Computed values

Task: estimate the r²SCAN result for CuGaCl4 (P-42c).
Answer: mean phonon frequency (Cu) 90 cm-1, mean phonon frequency (Ga) 191 cm-1 and mean phonon frequency (Cl) 181 cm-1

Task: estimate the r²SCAN result for BaMgF4 (Cmc21).
Answer: highest phonon frequency 569 cm-1, highest longitudinal phonon frequency at gamma 569 cm-1, mean phonon frequency 252 cm-1, Debye temperature of the mean phonon frequency 484 K, widest phonon gap 11 cm-1 and zero point energy 46.9 meV/atom
Experiment gives it a Debye temperature of 367.4 K (orthorhombic, 293 K, from elastic constants, from room-temperature elastic constants, Hill average, ultrasonic pulse).

Q: What does r²SCAN give for NbPtGe (P-62m, no. 189)?
A: The sizes of spin moments (with spin-orbit coupling, Nb) is 0.48 μB.

Q: What does r2SCAN+rVV10 give for Pb2SiSe4 (P21/c, no. 14)?
A: The bulk modulus is 21 GPa.

Q: What does r2SCAN with HSE06 band edges give for a F(S) center in Ag2Al2Se3S (C2, no. 5) (in the growth that favours it most)?
A: The formation energy with Fermi level at valence band top (charge +1) is 0.35 eV, the formation energy with Fermi level at valence band top (charge 0) is 2.51 eV and the formation energy with Fermi level at valence band top (charge -1) is 3.85 eV.

Task: estimate the G0W0+BSE result for K2NaGeOF5 (I4mm, no. 107) (+2.25% biaxial strain in the (110) plane).
Answer: binding energy of the lowest direct exciton 1.889 eV, energy of the lowest bright exciton 5.306 eV and refractive index at 589 nm with excitons 1.472

Task: estimate the r2SCAN+rVV10 result for C7H10N2O2 (P-1, no. 2).
Answer: energy above hull 139 meV/atom, cohesive energy 4.72 eV/atom and density 1.47 g/cm³

Q: What does r2SCAN0 give for a Ba(Cs) center in Cs2AgF5 (P4/mmm, no. 123) (25% Ba) (remark: doubtful: the moment doesn't fit the electron count, so bands are partly filled on this k-mesh)?
A: The theoretical widest gap near the Fermi level is 3.509 eV, the theoretical gap between filled and empty levels is 0.000 eV, the net spin moment of the cell is 2 μB and the largest spin moment on one atom is 0.571 μB.

Task: estimate the r²SCAN result for Zr13Rh2 (P-1, no. 2).
Answer: mean Bader charge (Zr) 0.34 e and mean Bader charge (Rh) -2.22 e

Q: What does HSE give for CuTiF6 (P-1, no. 2)?
A: The sizes of the largest moments within atomic spheres (Cu) is 0.85 μB.

Task: estimate the r2SCAN+rVV10 result for P63mc CdS(0001)A on F-43m InP(111)B.
Answer: work of separation 1.97 J/m², shortest distance across 2.54 Å and interface dipole -0.271 eV

Task: estimate the HSE result for K4Ca4BiAs3 (I4mm).
Answer: theoretical band gap 1.83 eV